First-principles data

S6SnTaTi (P3m1) (+1% uniaxial strain along [11-20], other dimensions held) was studied in r2SCAN+D3(BJ) (remark: doubtful: the cell may not be fully relaxed), where its smallest first-neighbour distance of titanium equals 2.431 Å and its maximum first-shell bond length around titanium equals 2.447 Å.